DFT results

We ran HSE06 on perovskite GaNdO3 and found that its conventional cell volume (Z = 4) is 231.0 Å³.

When orthorhombic Al4Cu2Rh [Cmmm, orthorhombic] is calculated with LDA, the unit cell volume (Z = 2) is 194.1 Å³ and the volume per atom is 13.87 Å³.

When monoclinic NbTa3O10 [Cm, monoclinic] is calculated with r2SCAN, the conventional cell volume is 387.8 Å³ and the number of formula units Z is 2.

When rhombohedral Ti3PdSe6 [R-3, rhombohedral] is calculated with r²SCAN+rVV10, the unit cell volume (hexagonal axes, 30 atoms) is 609.3 Å³.

When monoclinic Zn2CdMgO4 [Cm, monoclinic] is calculated with MACE-MPA-0 (machine-learned potential), the cell volume V is 214.4 Å³ and the number of formula units Z is 2.

We ran SCAN on rock-salt ScN [Fm-3m, cubic] and found that its volume of the conventional unit cell (8 atoms) is 90.65 Å³.

We ran r2SCAN on Ta [Im-3m] and found that its unit cell volume is 36.17 Å³, its number of atoms in the cell is 2 and its volume per atom is 18.09 Å³.

We ran rev-vdW-DF2 on HfZrZnIn [I4/mmm] and found that its unit cell volume is 318.1 Å³ and its number of atoms in the cell is 16.

We ran r2SCAN on BeCd3S2Se2 [R3m] and found that its unit-cell volume (hexagonal axes) is 578.8 Å³ and its number of atoms in the cell is 24.

We ran HSE06+D3 on orthorhombic C2N2O [Cmce, orthorhombic] and found that its unit-cell volume is 719.0 Å³ and its number of atoms in the cell is 40.

When CdSb2Po2Br4 [P3m1] is calculated with HSE06+D3, the unit cell volume is 278.2 Å³ and the number of atoms in the cell is 9.

We ran r²SCAN+rVV10 on tetragonal CdTl2GeTe4 [I-42m, tetragonal] and found that its cell volume (16 atoms) is 506.2 Å³ and its volume per atom is 31.64 Å³.